Simulation summary

Within the study of doping limits (r2SCAN+rVV10, against HSE06's band edges), Na2Zn3SnP4 in Cm is found to have an n-type doping limit below the CBM of 0.14 eV and a p-type pinning energy relative to the VBM of 0.01 eV.